When Fr$_2$RbInI$_6$ (Fm-3m, #225) is calculated with r²SCAN, the r²SCAN energy gap without spin-orbit interaction is 1.94 eV.
When Rb$_3$Hg$_2$ZnF$_9$ (P-3m1, #164) is calculated with r²SCAN, the r²SCAN energy gap without spin-orbit interaction is 1.82 eV.
We ran r²SCAN on LaAlO3 (P-1) and found that its r²SCAN energy gap without spin-orbit interaction is 4.92 eV. Experimentally, LaAlO3 (amorphous) has a band gap of 5.6 eV.
When PdC$_6$N$_4$H$_8$Cl$_2$ (P-1, #2) is calculated with r²SCAN, the r²SCAN energy gap without spin-orbit interaction is 2.30 eV.
We ran r²SCAN on C$_6$H$_{22}$Cl$_4$N$_2$Sn (P-1, #2) and found that its r²SCAN energy gap without spin-orbit interaction is 4.95 eV.
We ran r²SCAN on Ag$_3$B$_5$O$_9$ (P2$_1$2$_1$2$_1$, #19) and found that its r²SCAN energy gap without spin-orbit interaction is 2.11 eV.
When MgAu2F12 (P-4m2) is calculated with r²SCAN, the r²SCAN energy gap without spin-orbit interaction is 1.95 eV.
We ran r²SCAN on tetragonal barium magnesium disilicate and found that its r²SCAN energy gap without spin-orbit interaction is 5.20 eV. In the lab, Ba2MgSi2O7 (phase not stated) shows a band gap of 7.44 eV (approximate, host of Eu-doped phosphor, photoluminescence excitation).